ZrS$_{3}$/WTeSe vdW heterojunction by r²SCAN+rVV10 → binding energy E$_{b}$ 17.4 meV/Å^2, d$_{interlayer}$ 3.43 Å, interface dipole 0.0172 eV
Mo0.75W0.25Se2 on MoSeS by r²SCAN+rVV10 → binding energy E$_{b}$ 17.4 meV/Å^2, d$_{interlayer}$ 3.46 Å, interface dipole -0.0585 eV
PtSe2 on HfS2 by r²SCAN+rVV10 → binding energy E$_{b}$ 14.19 meV/Å^2, d$_{interlayer}$ 3.397 Å, interface dipole -0.045 eV
phosphorene/PdSe$_{2}$ vdW heterojunction by r²SCAN+rVV10 → binding energy E$_{b}$ 17.34 meV/Å^2, d$_{interlayer}$ 3.317 Å, interface dipole -0.027 eV
MgBr$_{2}$/SnS vdW heterojunction by r²SCAN+rVV10 → binding energy E$_{b}$ 10.7 meV/Å^2, d$_{interlayer}$ 3.80 Å, interface dipole -0.110 eV
WSeS/PtSeTe vdW heterojunction by r²SCAN+rVV10 → binding energy E$_{b}$ 16.0 meV/Å^2, d$_{interlayer}$ 3.57 Å, interface dipole 0.110 eV
MoTe$_{2}$/BiTeI vdW heterojunction by r²SCAN+rVV10 (remark: unreliable, as it has next to no gap) → binding energy E$_{b}$ 13.47 meV/Å^2, d$_{interlayer}$ 3.764 Å
In2Se3-oct/Bi$_{2}$Te$_{2}$S vdW heterojunction by r²SCAN+rVV10 → binding energy E$_{b}$ 14.46 meV/Å^2, d$_{interlayer}$ 3.469 Å